With DFT-r2SCAN, we obtain for CdTcO4Cl (space group C2/m) an electrons per atom (filled shells, Cd 4d) of 9.9, a band centre from the valence band top (filled shells, Cd 4d) of -6.36 eV, an electrons per atom (filled shells, Tc 4d) of 4.2, a band centre from the valence band top (filled shells, Tc 4d) of -5.13 eV, an electrons per atom (filled shells, O 2p) of 4.7 and a band centre from the valence band top (filled shells, O 2p) of -2.85 eV. Calculations on Ag3La2Sr (space group P4/mmm) with DFT-r2SCAN yield a phonon energy below which half of the resistivity at 77 K lies of 6.3 meV. With r2SCAN + SOC, we obtain for electron carriers in CaCuS2SeY (space group Cmcm) a highest power factor over relaxation time (300 K) of 5.4 ×10¹⁰ W/(m K² s), a highest power factor over relaxation time (600 K) of 14 ×10¹⁰ W/(m K² s) and a highest power factor over relaxation time (900 K) of 25 ×10¹⁰ W/(m K² s). Calculations on Hf on Al's site next to N on O's site in θ-Al2O3 (space group C2/m) with PBE0 yield a transition level above valence band (+2/+1) of 1.18 eV, a transition level above valence band (+1/0) of 1.93 eV, a transition level above valence band (0/-1) of 6.56 eV and a transition level above valence band (-1/-2) of 6.69 eV.